formula	symmetry	method	result
Cu<sub>4</sub>AsO<sub>8</sub>	R3m, No. 160	r²SCAN	cell volume V (hexagonal axes) 416.5 Å³; number of atoms in the cell 39
Zr2Co2Zn	C2/m	GGA-PBEsol	cell volume V (10 atoms) 152.5 Å³; volume per atom 15.25 Å³
Cs<sub>2</sub>AgF<sub>6</sub>	I4/mmm, No. 139	r²SCAN	cell volume V 370.8 Å³; number of atoms in the cell 18; volume per atom 20.60 Å³
MgZrRhGa	F-43m	GGA-PBEsol	cell volume V (Z = 4) 267.0 Å³
Cd<sub>2</sub>SbCl<sub>7</sub>	R-3m, No. 166	r2SCAN+rVV10	cell volume V (hexagonal axes) 2099 Å³; number of atoms in the cell 60
RbHI<sub>2</sub>	I4/mcm, No. 140	r2SCAN-L	cell volume V (16 atoms) 595.9 Å³
Zr3Ta3In2	I4mm	MACE-MPA-0 (machine-learned potential)	cell volume V (Z = 2) 331.8 Å³
Ga4BP5	R3m	HSE	cell volume V (hexagonal axes) 558.5 Å³; number of atoms in the cell 30; volume per atom 18.62 Å³
Al<sub>3</sub>PAs<sub>2</sub>	P3m1, No. 156	GFN1-xTB (tight binding)	cell volume V 258.0 Å³; number of formula units Z 2; volume per atom 21.50 Å³
Pt<sub>2</sub>Co<sub>2</sub>Ga<sub>3</sub>Al<sub>3</sub>	Pm, No. 6	PET-OMat-S (machine-learned potential)	cell volume V 151.5 Å³; number of formula units Z 1
HP3-SiS<sub>2</sub>	-	PET-OMAD-S (machine-learned potential)	cell volume V 261.1 Å³; number of atoms in the cell 12
Ba<sub>3</sub>SrO<sub>4</sub>	Pm-3m, No. 221	r²SCAN	cell volume V 163.0 Å³; number of atoms in the cell 8; volume per atom 20.37 Å³
Fe<sub>6</sub>PtPdAg<sub>2</sub>	P4mm, No. 99	HSE	cell volume V (10 atoms) 145.2 Å³
Fe<sub>2</sub>PtPd	P4/mmm, No. 123	GGA-PBEsol	cell volume V (Z = 1) 53.21 Å³; volume per atom 13.30 Å³
RuOs<sub>2</sub>Ir	Amm2, No. 38	r²SCAN	cell volume V (24 atoms) 334.8 Å³; volume per atom 13.95 Å³
wurtzite LiBr	-	GGA-PBE	cell volume V 102.5 Å³; number of formula units Z 2